DFT results

| Compound | Space group | Functional | Volume of the unit cell [Å³] | Number of atoms in the cell |
|---|---|---|---|---|
| monoclinic SnTi2Ca3O9 | Cm, monoclinic | PBE | 398.6 | 30 |